Simulation summary

* zinc-blende NaCl: r2SCAN+rVV10 largest squared coupling factor of the longitudinal thickness mode 12.9 %, highest longitudinal piezoelectric charge constant 34.6 pC/N, highest longitudinal piezoelectric stress constant 0.34 C/m², g33,max 719.8 mV m/N, hydrostatic charge constant (dh) 0.0 pC/N, largest shear component of the piezoelectric tensor dij 60.0 pC/N
* B2 RuSi: revPBE (remark: doubtful) electronic DOS in a window of about ±0.2 eV centered on the Fermi energy 0.142 states/eV per atom
* w-BN: revPBE+D3 min. optical phonon freq. at Γ (imag. as negative) 485.9 cm^-1
* SeI2 (space group P42/mnm): HSE computed bandgap energy 1.5 eV
* rock-salt LaS (space group Fm-3m), +3% biaxial strain in the (001) plane, other dimensions held: GGA-PBEsol resistivity ρ at 300 K 18 μΩ-cm; vs measured: unstrained LaS (cubic, Fm-3m): resistivity 25 μΩ cm
* YAuSiH (space group P-3m1): phonons alone in r2SCAN, at 300 K r2SCAN electron mean free path at 300 K 8.5 nm
* TaNS (space group P63mc): HSE computed Eg (direct) 1.88 eV
* Ti2Li (space group I4/mmm): GGA-PBEsol resistivity ρ at 300 K 27 μΩ-cm
* Ir2P (space group Fm-3m): GGA-PBEsol electronic DOS in a window of about ±0.2 eV centered on the Fermi energy 0.297 states/eV per atom, average Fermi velocity 9.979 10⁵ m/s, G_Hill 103.1 GPa, E_VRH 278.2 GPa, stiffness matrix element C11 637.5 GPa, stiffness matrix element C12 141.4 GPa
* HgPd2Pt2S5 (space group C2/c): r2SCAN+rVV10 magnetic moment per atom 0.0 μ_B/atom
* AlBP2 (space group R3m): HSE06@PBE computed bandgap energy 1.2 eV
* CaOsAsF (space group P4/nmm): r²SCAN magnetic moment per atom 0.0 μ_B/atom
* YGeBi (space group Cmcm): r2SCAN+rVV10 computed bandgap energy 0.0 eV
* RbCoO2 (space group I-42d), transition: Néel: r2SCAN+U fit to orders, mean field T_N^MF (total-energy mapping) 1160 K
* SrAgSb (space group P4/nmm): r2SCAN+rVV10 volumetric mass density 6.33 g cm⁻³, energy above the lowest-energy combination of other phases 60 meV atom⁻¹, cohesive energy per atom 3.45 eV atom⁻¹
* VTaNb2C4 (space group I-4m2): r²SCAN (remark: without LO-TO splitting) highest optical phonon frequency at Γ 673 cm^-1